| formula | symmetry | system | functional | remark | result |
|---|---|---|---|---|---|
| CsMoO6I | Pna21 | - | DFT-r2SCAN | - | Fröhlich coupling constant α for electrons 6.16; Fröhlich polaron coupling constant for holes 6.11; ⟨ħω_LO⟩ 48 meV |
| Pnma K2SO4(100) on F-43m AlAs(110) | - | - | r²SCAN+rVV10 | - | interfacial work of separation 0.51 J m⁻²; shortest nearest-neighbour distance across the interface 1.83 Å; interfacial dipole energy -2.27 eV |
| Ge6TeSe3S2 | P1 | - | PBE0 | - | computed bandgap 1.01 eV |
| Ga4CdP4S | R3m | - | DFT-r2SCAN | - | peak electromechanical coupling k² of the shear thickness mode 0.0 %; maximum clamped-film piezoelectric constant e_31,f 0.06 C m⁻²; largest piezoelectric energy harvesting (PEH) figure of merit 0 GPa |
| monolayer ZrS3 on 1T-TaS2 | - | - | r²SCAN+rVV10 | - | work per unit area to rigidly separate the interface 0.276 J m⁻²; vertical separation d_z at the interface 3.285 Å; contact work function 5.198 eV |
| InAu | P63/mmc | - | DFT-r2SCAN | - | ε_2 at 3 eV excluding the intraband (Drude) term 6.3; ε_2 at 5 eV excluding the intraband (Drude) term 3.3 |
| PtSi2(010) slab | Pnnm | 12.0 Å thin film | HSE12+SOC | - | computed bandgap 0.00 eV |
| P-3m1 MgCl2(0001) on Pnma SnSe(100) | - | - | r²SCAN+rVV10 with HSE06 band edges | - | barrier height for holes going from MgCl2 to SnSe -4.34 eV; barrier height for electrons going from SnSe to MgCl2 1.67 eV |
| HoGeSi(111) slab | Cmcm | - | DFT-r2SCAN | - | specific surface energy 0.84 J m⁻² |
| NbTaO5 | Cc | - | DFT-r2SCAN | signs depend on the cell's orientation | r11 (electronic contribution) -2.29 pm/V; r33 (electronic contribution) 0.90 pm/V; r42 (electronic contribution) 0.38 pm/V; r62 (electronic contribution) -0.41 pm/V; r23 (electronic contribution) 0.31 pm/V; r51 (electronic contribution) 0.45 pm/V |
| P63/mmc MoSe2(0001) on top of R-3m Bi2Te3(0001) | - | - | r²SCAN+rVV10 with HSE06 band edges | - | barrier height for electrons going from Bi2Te3 to MoSe2 1.16 eV |
| Rh2NiSc4 | R-3m | - | DFT-r2SCAN | - | shear modulus μ 42.3 GPa; Young's modulus of elasticity 112 GPa; Poisson ratio 0.33; density 5.77 g cm⁻³; inverse volume compressibility 110 GPa; A^U 0.89 |
| CaNiRuB2 | Fdd2 | - | DFT-r2SCAN | - | density 5.50 g cm⁻³; energy relative to the most stable decomposition products 12 meV/atom; cohesive energy per atom 5.53 eV per atom; N(E_F) 0.21 per eV per atom |
| NdMg12 | I4/mmm | (100) surface | DFT-r2SCAN | - | specific surface energy 0.83 J m⁻² |
| SnZn2Ba2As4 | C2/m | - | r²SCAN+rVV10 | - | ε_2 at 0.5 eV excluding the intraband (Drude) term 19; ε_2 at 0.75 eV excluding the intraband (Drude) term 17; ε_2 at 1 eV excluding the intraband (Drude) term 17; ε_2 at 1.25 eV excluding the intraband (Drude) term 18; ε_2 at 1.5 eV excluding the intraband (Drude) term 18; ε_2 at 2 eV excluding the intraband (Drude) term 14 |
| Pb2YSbO6 | C2/c | - | DFT-r2SCAN | - | u_rms(Sb) along a at 298 K 0.060 Å; rms displacement of Sb along the b axis at 298 K 0.059 Å; rms thermal displacement of Sb atoms parallel to c at 298 K 0.057 Å; u_rms(O) along a at 298 K 0.105 Å; rms displacement of O along the b axis at 298 K 0.099 Å; rms thermal displacement of O atoms parallel to c at 298 K 0.100 Å |
| crystalline Ti3MoN4 on top of a-ZrO2, interfacial oxygen 4.5 nm⁻² | - | - | r²SCAN with HSE06 band edges | a learned potential made the glass; doubtful | p-SBH 2.995 eV |
| Sc2TiRh5B2 | P4/mbm | - | DFT-r2SCAN | - | bulk elastic modulus 215 GPa |
| Sn2Zn2KRb3 | Pm | - | DFT-HSE06 | - | density 3.494 g cm⁻³; mean nearest-neighbour distance 3.214 Å; lattice parameter along the a axis 6.947 Å; b-axis lattice constant 6.636 Å; length of lattice vector c 7.163 Å; cell angle beta (conventional cell) 107.2 deg |
| LiBBr4 | P-42c | - | r²SCAN+rVV10 shifted to the HSE06 gap | - | photon energy hν at the 1 per micron onset of direct absorption 6.23 eV; computed energy difference ΔE (absorption onset minus band gap) 0.37 eV; photon energy hν at the 10 per micron onset of direct absorption 6.74 eV; α at 589 nm (direct transitions only) 0.00 per μm; maximum theoretical PV efficiency for a 0.5-micrometer-thick absorber (direct absorption only) 0.0 % |
| Bi3Y5 | Pnma | - | r²SCAN+rVV10 | - | Y 4d projected DOS at the Fermi level (states/eV per Y atom) 0.59; Bi 6s projected DOS at the Fermi level (states/eV per Bi atom) 0.005; Bi 6p projected DOS at the Fermi level (states/eV per Bi atom) 0.075 |
| Mo3Ti4 | I4/mmm | - | DFT-r2SCAN | - | density of electronic states g(E) within roughly 0.2 eV on either side of the Fermi level 1.366 states/eV per atom |
| Au2KO4 | I41/a | - | DFT-r2SCAN | - | DOS at E_F with SOC 0.33 per eV per atom |
| CoGe2 | Cmce | - | DFT-r2SCAN | - | axial strain ε_a (%) at a volume strain of 1% 0.34; per cent change in b-axis length for a unit-cell volume change of 1 per cent 0.33; Δc/c (%) per 1% ΔV/V 0.33 |